{"compound": "MgTl2Se4", "space_group": "R-3m, no. 166", "method": "LDA", "elastic constant C44 [GPa]": 10.79, "Poisson's ratio (Hill average)": 0.358}